Calculated properties

At the r2SCAN level, orthorhombic La₄O₄Se₂S (space group Amm2) shows an average on-site force constant of La of 184 N/m, an average on-site force constant of O of 130 N/m, an average on-site force constant of Se of 94 N/m and an average on-site force constant of S of 56 N/m. According to r2SCAN+rVV10, tetragonal Zn₂SnSe₄ (space group I4̄2m) (absolute temperature 300 K) has a frequency at 50% cumulative lattice thermal conductivity for 100 nm grains of 45 cm-1 and a frequency at 90% cumulative lattice thermal conductivity for 100 nm grains of 83 cm-1. According to HSE06, hexagonal HfZrN₂ (space group P6₃/mmc) has an electronic DOS in a window of about ±0.2 eV centered on the Fermi energy of 0.069 states/eV per atom. According to r2SCAN+rVV10, orthorhombic C₉H₆O (space group P2₁2₁2₁) has a me* of 3.20 m_0. At the r2SCAN level, trigonal SrZrWO₆ (space group P3̄1c) shows a √⟨u²⟩ per Cartesian component for Sr at 298 K of 0.101 Å, a √⟨u²⟩ per Cartesian component for Zr at 298 K of 0.101 Å, a √⟨u²⟩ per Cartesian component for W at 298 K of 0.089 Å and a √⟨u²⟩ per Cartesian component for O at 298 K of 0.103 Å. According to r2SCAN, cubic TbCu₄Hg (space group F4̄3m) (remark: 4f moments left out) has a magnetic moment of 0.00 μ_B/atom. At the HSE06 level, monoclinic Ba₂Ag₂S₂Se (space group C2/m) (ε_biax = -1.5% in the (001) plane) shows a cell volume per atom of 28.4 Å^3/atom. According to r2SCAN, orthorhombic Mn₅Pd₆Ga (space group Immm) has a resistivity–mean free path product along the worst axis of 47.9 ×10⁻¹⁶ Ω m². At the r2SCAN level, orthorhombic SrSmCuSe₂S (space group Cmcm) shows an energy spacing of the two uppermost valence bands of 0.00 eV. According to PBEsol, rhombohedral MgCdZnMoO₆ (space group R3) has a bulk modulus B0 of 134 GPa. According to r2SCAN+rVV10, monoclinic GaTe (space group C2/m) has an average Bader volume of Ga of 20.3 Å^3 and an average Bader volume of Te of 44.6 Å^3. According to PBEsol, orthorhombic Sr₃AsP (space group Pmmn) has a lowest zone-centre optic mode frequency (negative when imaginary) of -55.57 cm-1. At the r2SCAN level, orthorhombic Ag₂PdPtS₄ (space group Pbam) shows a bulk modulus B0 of 75 GPa. At the r2SCAN level, tetragonal CaYMg₂Au₄ (space group P4/mmm) shows an absorption cross section per unit volume of a small sphere in water from 400 to 700 nm of 40 μm²/μm³ and an absorption cross section per unit volume of a small sphere in water from 700 to 1350 nm of 2.0 μm²/μm³. According to rVV10, an atomically thin sheet of trigonal HgGaTeI (space group P3m1) (2-layer stack) has a cleavage energy Ecl of 0.36 J/m². At the BEEF-vdW level, the point defect S_P (9-fold site) in trigonal YbRh₆P₄ (space group P3) (1-in-12 replacement) (remark: doubtful: it includes the strain energy of another functional's geometry) shows a substitution energy of 1.83 eV. According to r2SCAN, orthorhombic WGa (space group Pbcm) has a calculated bandgap of 0.00 eV. According to r2SCAN shifted to the HSE06 gap, monoclinic CeUO₅ (space group C2/c) has a real part of the refractive index for E ∥ c at 589 nm of 2.16, an index of refraction for b-polarized light (589 nm) of 2.31 and a refractive index n at 589 nm for polarisation normal to (100) of 2.45. At the r2SCAN level, trigonal BaPtTaO₆ (space group P312) shows a magnitude of the spin contribution to the platinum magnetic moment in the presence of SOC of 0.26 μ_B and a net μ_spin (SOC) of 0.78 μB per formula unit. According to r2SCAN, orthorhombic Y₃In₅ (space group Cmcm) has a superconducting gap Δ of 0.017 meV, a London magnetic penetration depth of 72 nm, a coherence length of 4300 nm, a γ (with electron-phonon mass enhancement) of 12 mJ/(K² mol of formula units), a total DOS at the Fermi level (both spins) of 0.45 per eV per atom and an ωp of 3.2 eV. At the LDA level, the point defect In_Mg (next to 2 Ag, 6 Au and 6 Mg) in monoclinic Mg₃Au₂Ag₂ (space group C2/m) (1-in-12 replacement) (remark: doubtful: it includes the strain energy of another functional's geometry) shows a substitution energy of 0.63 eV. According to r2SCAN, tetragonal BaAgAu₂In (space group I4̄m2) has a R(450 nm) of 53 %, a R(550 nm) of 62 %, a R(633 nm) of 70 % and a R(650 nm) of 70 %. According to HSE06, rhombohedral Zn₅TeSe₄ (space group R3m) has a calculated Eg^dir of 1.45 eV, a calculated fundamental gap including spin–orbit effects of 1.15 eV and a calculated lowest direct energy gap with spin–orbit effects of 1.15 eV. According to r2SCAN, orthorhombic Sr₄RuNbO₈ (space group Cmmm) has an energy above hull (E_hull) of 13 meV per atom, a crystal binding energy relative to isolated atoms of 5.84 eV per atom and a ρ of 5.63 g/cm3.